Simulation summary

Crystal; Space group; experiment; Theory; Longitudinal acoustic velocity (polycrystalline average) [km s⁻¹]; Polycrystalline transverse sound velocity [km s⁻¹]; Debye temperature (elastic) [K]
rocksalt strontium selenide; Fm-3m, no. 225; -; PBEsol; 4.264; 2.508; 267.2
CoCuAl2 intermetallic; Fm-3m, no. 225; -; EAM (force field); 4.456; 1.972; 279.4
half-Heusler PdTiGe; -; -; PET-OMat-S (machine-learned potential); 5.414; 2.788; 357.1
rocksalt tin telluride; Fm-3m, no. 225; longitudinal speed of sound 3250 m/s, or 3.25 km/s (ultrasonic pulse echo), transverse speed of sound 1750 m/s (ultrasonic pulse echo), Debye temperature 140 K (cubic); PBEsol; 3.690; 2.175; 228.8